SrCaCl2F2 (P4/nmm) | DFT-r2SCAN | M_tot: 0.00 μB per formula unit
SrTeS3 (Pna21) | r2SCAN+rVV10 | M_tot: 0.00 μB per formula unit
NiMnSe4 (P2/m) | r2SCAN+rVV10 | M_tot: 3.16 μB per formula unit
Ba3Ag2AuSb3 (Cmcm) | DFT-PBE | M_tot: 0.00 μB per formula unit
CrZn4 (I4/m) | HSE12s | M_tot: 4.15 μB per formula unit
Fe3Co3Pt2 (Fmmm) | DFT-HSE06 (remark: doubtful: it relaxed to a cell whose proportions differ from the given one's by over 8%; another spin order may be lower) | M_tot: 16.57 μB per formula unit
TiSb (P63/mmc) | DFT-r2SCAN | M_tot: 0.00 μB per formula unit
Mn2SSe2 (R-3m) | rev-vdW-DF2 | M_tot: 7.13 μB per formula unit
ScAgC (I4mm) | DFT-r2SCAN | M_tot: 0.00 μB per formula unit
La3Cu11 (Immm) | r2SCAN+rVV10 | M_tot: 0.00 μB per formula unit
LiScPtSi (F-43m) | DFT-r2SCAN | M_tot: 0.00 μB per formula unit
MgGa2Se4 (Pnnm) | r2SCAN+rVV10 | M_tot: 0.00 μB per formula unit
KRuO3 (P21/c) | r2SCAN+D3(BJ)-ATM (remark: another spin order may be lower) | M_tot: 1.0 μB per formula unit
NaBe13 (Fm-3c) | DFT-r2SCAN | M_tot: 0.00 μB per formula unit
LaCu3Fe4O12 (Im-3) | r2SCAN+U | M_tot: 0.00 μB per formula unit
KFeF3 (R-3m) | DFT-r2SCAN | M_tot: 0.00 μB per formula unit
Rh8CoNi (P2/m) | PBEsol+SOC (remark: another spin order may be lower) | M_tot: 2.81 μB per formula unit
La6Mg7Ag5 (P-62m) | DFT-PBE | M_tot: 0.00 μB per formula unit
KIn3Al4Se8 (P1) | r2SCAN+rVV10 | M_tot: 0.00 μB per formula unit
MgIrCu (Imma) | DFT-PBEsol | M_tot: 0.00 μB per formula unit
Cu2V4O9 (P-3c1) | PBE+U (remark: another spin order may be lower) | M_tot: 4.00 μB per formula unit
Rb4LiYO4 (I222) | DFT-r2SCAN | M_tot: 0.00 μB per formula unit
FeTa2TeS5 (Cm) | rVV10 (remark: another spin order may be lower) | M_tot: 2.09 μB per formula unit
Ag2BeSnTe4 (I-4) | DFT-r2SCAN | M_tot: 0.00 μB per formula unit
TiW3Mn4 (Im-3m) | DFT-r2SCAN | M_tot: 0.00 μB per formula unit
Si2As6O7 (R-3) | DFT-r2SCAN | M_tot: 0.00 μB per formula unit
MgZn3O4 (P63mc) | DFT-r2SCAN | M_tot: 0.00 μB per formula unit
Ba4Pd3Cu (Pmm2) | r2SCAN+rVV10 | M_tot: 0.00 μB per formula unit
inverse Heusler Fe2CoGa | vdW-DF-cx | M_tot: 5.06 μB per formula unit
ZnAuF3 (P31m) | DFT-r2SCAN | M_tot: 0.00 μB per formula unit
Sc2InS4 (Fd-3m) | DFT-r2SCAN | M_tot: 0.00 μB per formula unit
Rb2CeO3 (Cmc21) | DFT-HSE06 | M_tot: 0.00 μB per formula unit